At the DFT (r2SCAN) level, TiCuB (Cmcm) shows a conventional cell volume of 129.5 Å³, a number of atoms in the cell of 12 and a volume per atom of 10.79 Å³.
At the HSE06+D3(BJ) level, GaAlSe3 (Cmc21) shows a conventional cell volume (20 atoms) of 435.5 Å³ and a volume per atom of 21.77 Å³.